Within DFT (r2SCAN), Zr2Ru5GeB2 [P4/mbm] is found to have an energy above the hull (EAH) of 0.0 meV atom⁻¹, a crystal binding energy relative to isolated atoms of 6.61 eV/atom, a total DOS at the Fermi energy of 0.34 per eV per atom, a γ_bare of 8.1 mJ/(mol K²) and a calculated density of 9.77 g/cc.
Within DFT (r2SCAN), HfMn [Pm-3m] is found to have an energy above the hull (EAH) of 142 meV atom⁻¹, a crystal binding energy relative to isolated atoms of 4.80 eV/atom, a total DOS at the Fermi energy of 1.65 per eV per atom, a γ_bare of 7.78 mJ/(mol K²), a calculated density of 10.86 g/cc and a ΔEf with SOC of -0.017 eV/atom.
Ta2Ru [I4/mmm] was studied in DFT (r2SCAN), where its energy above the hull (EAH) equals 15 meV atom⁻¹, its crystal binding energy relative to isolated atoms equals 7.74 eV/atom, its total DOS at the Fermi energy equals 0.65 per eV per atom, its γ_bare equals 4.59 mJ/(mol K²), its calculated density equals 15.55 g/cc and its ΔEf with SOC equals -0.349 eV/atom.
Sr2RuInN [P4/mmm] was studied in DFT (r2SCAN), where its energy above the hull (EAH) equals 105 meV atom⁻¹, its crystal binding energy relative to isolated atoms equals 3.88 eV/atom, its total DOS at the Fermi energy equals 0.37 per eV per atom, its γ_bare equals 4.40 mJ/(mol K²) and its calculated density equals 5.87 g/cc.
La2IrBr [R-3m] was studied in r2SCAN+rVV10, where its energy above the hull (EAH) equals 0.0 meV atom⁻¹, its crystal binding energy relative to isolated atoms equals 5.75 eV/atom, its total DOS at the Fermi energy equals 0.33 per eV per atom, its γ_bare equals 3.12 mJ/(mol K²), its calculated density equals 7.77 g/cc and its ΔEf with SOC equals -1.351 eV/atom.
Sc4GaSnN [Cmcm] was studied in DFT (r2SCAN), where its energy above the hull (EAH) equals 42 meV atom⁻¹, its crystal binding energy relative to isolated atoms equals 4.95 eV/atom, its total DOS at the Fermi energy equals 0.10 per eV per atom, its γ_bare equals 1.61 mJ/(mol K²), its calculated density equals 4.63 g/cc and its ΔEf with SOC equals -1.098 eV/atom.
Within DFT (r2SCAN), Sc2Ga3Al [Fmmm] is found to have an energy above the hull (EAH) of 16 meV atom⁻¹, a crystal binding energy relative to isolated atoms of 3.95 eV/atom, a total DOS at the Fermi energy of 0.36 per eV per atom, a γ_bare of 5.10 mJ/(mol K²) and a calculated density of 5.13 g/cc.
Sc6CoRh5 [Cmmm] was studied in DFT (r2SCAN), where its energy above the hull (EAH) equals 3 meV atom⁻¹, its crystal binding energy relative to isolated atoms equals 5.62 eV/atom, its total DOS at the Fermi energy equals 0.26 per eV per atom, its γ_bare equals 7.4 mJ/(mol K²) and its calculated density equals 7.11 g/cc.
NiPd2Cu [P4/mmm] was studied in DFT (r2SCAN), where its energy above the hull (EAH) equals 31 meV atom⁻¹, its crystal binding energy relative to isolated atoms equals 4.23 eV/atom, its total DOS at the Fermi energy equals 0.79 per eV per atom, its γ_bare equals 7.48 mJ/(mol K²) and its calculated density equals 10.61 g/cc.
La2Au3InGa4 [P-4m2] was studied in DFT (r2SCAN), where its energy above the hull (EAH) equals 3 meV atom⁻¹, its crystal binding energy relative to isolated atoms equals 3.93 eV/atom, its total DOS at the Fermi energy equals 0.36 per eV per atom, its γ_bare equals 8.4 mJ/(mol K²), its calculated density equals 9.84 g/cc and its ΔEf with SOC equals -0.760 eV/atom.
Fe3GaSi2 [P6/mmm] was studied in DFT (r2SCAN), where its energy above the hull (EAH) equals 15 meV atom⁻¹, its crystal binding energy relative to isolated atoms equals 4.57 eV/atom, its total DOS at the Fermi energy equals 0.26 per eV per atom, its γ_bare equals 3.66 mJ/(mol K²) and its calculated density equals 6.01 g/cc.
SrLaPd2Ge4 [Amm2] was studied in DFT (r2SCAN), where its energy above the hull (EAH) equals 22 meV atom⁻¹, its crystal binding energy relative to isolated atoms equals 4.45 eV/atom, its total DOS at the Fermi energy equals 0.38 per eV per atom, its γ_bare equals 7.20 mJ/(mol K²) and its calculated density equals 7.07 g/cc.
Ba2SrAg2 [P4/mbm] was studied in DFT (r2SCAN), where its energy above the hull (EAH) equals 7 meV atom⁻¹, its crystal binding energy relative to isolated atoms equals 2.54 eV/atom, its total DOS at the Fermi energy equals 0.64 per eV per atom, its γ_bare equals 7.55 mJ/(mol K²) and its calculated density equals 4.98 g/cc.
Within DFT (r2SCAN), Ca2MgAu4Si3 [P-4m2] is found to have an energy above the hull (EAH) of 40 meV atom⁻¹, a crystal binding energy relative to isolated atoms of 3.92 eV/atom, a total DOS at the Fermi energy of 0.39 per eV per atom, a γ_bare of 9.2 mJ/(mol K²), a calculated density of 8.30 g/cc and a ΔEf with SOC of -0.589 eV/atom.
Within r2SCAN+rVV10, LaAsSe [Pnma] is found to have an energy above the hull (EAH) of 13 meV atom⁻¹, a crystal binding energy relative to isolated atoms of 5.13 eV/atom, a total DOS at the Fermi energy of 0.004 per eV per atom, a γ_bare of 0.03 mJ/(mol K²) and a calculated density of 6.36 g/cc.
Within DFT (r2SCAN), Ni4Rh7Ir [P-1] is found to have an energy above the hull (EAH) of 46 meV atom⁻¹, a crystal binding energy relative to isolated atoms of 5.28 eV/atom, a total DOS at the Fermi energy of 1.21 per eV per atom, a γ_bare of 34.3 mJ/(mol K²), a calculated density of 12.28 g/cc and a ΔEf with SOC of 0.034 eV/atom.
Within r2SCAN+rVV10, La6As5 [C2/m] is found to have an energy above the hull (EAH) of 19 meV atom⁻¹, a crystal binding energy relative to isolated atoms of 5.35 eV/atom, a total DOS at the Fermi energy of 0.47 per eV per atom, a γ_bare of 12.2 mJ/(mol K²) and a calculated density of 5.79 g/cc.
Within r2SCAN+U, BaSr7Cu3Co5O24 [Cm] is found to have an energy above the hull (EAH) of 108 meV atom⁻¹, a total DOS at the Fermi energy of 0.46 per eV per atom, a γ_bare of 43.2 mJ/(mol K²) and a calculated density of 5.88 g/cc.
HfRuRhGa [F-43m] was studied in DFT (r2SCAN), where its energy above the hull (EAH) equals 0.0 meV atom⁻¹, its crystal binding energy relative to isolated atoms equals 6.12 eV/atom, its total DOS at the Fermi energy equals 0.08 per eV per atom, its γ_bare equals 0.76 mJ/(mol K²), its calculated density equals 12.4 g/cc and its ΔEf with SOC equals -0.886 eV/atom.
La2In2Sn [Cmcm] was studied in DFT (r2SCAN), where its energy above the hull (EAH) equals 26 meV atom⁻¹, its crystal binding energy relative to isolated atoms equals 3.93 eV/atom, its total DOS at the Fermi energy equals 0.50 per eV per atom, its γ_bare equals 5.85 mJ/(mol K²), its calculated density equals 6.72 g/cc and its ΔEf with SOC equals -0.757 eV/atom.
Within DFT (r2SCAN), Mg8Ag2Au [C2/m] is found to have an energy above the hull (EAH) of 36 meV atom⁻¹, a crystal binding energy relative to isolated atoms of 2.29 eV/atom, a total DOS at the Fermi energy of 0.31 per eV per atom, a γ_bare of 7.9 mJ/(mol K²), a calculated density of 4.58 g/cc and a ΔEf with SOC of -0.219 eV/atom.
Ni2Te [P-3m1] was studied in r2SCAN+rVV10, where its energy above the hull (EAH) equals 15 meV atom⁻¹, its crystal binding energy relative to isolated atoms equals 4.23 eV/atom, its total DOS at the Fermi energy equals 0.60 per eV per atom, its γ_bare equals 4.26 mJ/(mol K²), its calculated density equals 7.99 g/cc and its ΔEf with SOC equals -0.118 eV/atom.
Within DFT (r2SCAN), Mg5In4Ga [P4/mmm] is found to have an energy above the hull (EAH) of 10 meV atom⁻¹, a crystal binding energy relative to isolated atoms of 2.23 eV/atom, a total DOS at the Fermi energy of 0.36 per eV per atom, a γ_bare of 8.5 mJ/(mol K²) and a calculated density of 4.94 g/cc.
Within DFT (r2SCAN), ScZr2GaC [P4/mmm] is found to have an energy above the hull (EAH) of 97 meV atom⁻¹, a crystal binding energy relative to isolated atoms of 5.86 eV/atom, a total DOS at the Fermi energy of 0.43 per eV per atom, a γ_bare of 5.05 mJ/(mol K²) and a calculated density of 5.71 g/cc.
Ag2CuGeS4 [I-4] was studied in DFT (r2SCAN), where its energy above the hull (EAH) equals 18 meV atom⁻¹, its crystal binding energy relative to isolated atoms equals 3.46 eV/atom, its total DOS at the Fermi energy equals 0.85 per eV per atom, its γ_bare equals 16.08 mJ/(mol K²) and its calculated density equals 4.81 g/cc.
BaIrSn5 [P4/mmm] was studied in DFT (r2SCAN), where its energy above the hull (EAH) equals 126 meV atom⁻¹, its crystal binding energy relative to isolated atoms equals 3.94 eV/atom, its total DOS at the Fermi energy equals 0.28 per eV per atom, its γ_bare equals 4.62 mJ/(mol K²), its calculated density equals 8.37 g/cc and its ΔEf with SOC equals -0.292 eV/atom.
CaIn2Bi2 [P6_3/mmc] was studied in r2SCAN+rVV10, where its energy above the hull (EAH) equals 3 meV atom⁻¹, its crystal binding energy relative to isolated atoms equals 2.94 eV/atom, its total DOS at the Fermi energy equals 0.05 per eV per atom, its γ_bare equals 0.60 mJ/(mol K²), its calculated density equals 6.77 g/cc and its ΔEf with SOC equals -0.402 eV/atom.
MnPdAl2 [P4/mmm] was studied in DFT (r2SCAN), where its energy above the hull (EAH) equals 52 meV atom⁻¹, its crystal binding energy relative to isolated atoms equals 4.20 eV/atom, its total DOS at the Fermi energy equals 0.41 per eV per atom, its γ_bare equals 3.84 mJ/(mol K²) and its calculated density equals 6.32 g/cc.
CaRhIrGe2 [I-4m2] was studied in DFT (r2SCAN), where its energy above the hull (EAH) equals 0.0 meV atom⁻¹, its crystal binding energy relative to isolated atoms equals 5.29 eV/atom, its total DOS at the Fermi energy equals 0.25 per eV per atom, its γ_bare equals 3.00 mJ/(mol K²), its calculated density equals 8.91 g/cc and its ΔEf with SOC equals -0.797 eV/atom.
Within DFT (r2SCAN), SrPd3AgAu [P-6m2] is found to have an energy above the hull (EAH) of 5 meV atom⁻¹, a crystal binding energy relative to isolated atoms of 3.85 eV/atom, a total DOS at the Fermi energy of 0.37 per eV per atom, a γ_bare of 5.28 mJ/(mol K²), a calculated density of 10.04 g/cc and a ΔEf with SOC of -0.448 eV/atom.
Within DFT (r2SCAN), Ni2Rh6Pd [C2/m] is found to have an energy above the hull (EAH) of 62 meV atom⁻¹, a crystal binding energy relative to isolated atoms of 5.06 eV/atom, a total DOS at the Fermi energy of 1.48 per eV per atom, a γ_bare of 31.32 mJ/(mol K²) and a calculated density of 11.64 g/cc.
La2Zn4AlSi3 [P-4m2] was studied in DFT (r2SCAN), where its energy above the hull (EAH) equals 27 meV atom⁻¹, its crystal binding energy relative to isolated atoms equals 3.61 eV/atom, its total DOS at the Fermi energy equals 0.28 per eV per atom, its γ_bare equals 6.6 mJ/(mol K²) and its calculated density equals 5.73 g/cc.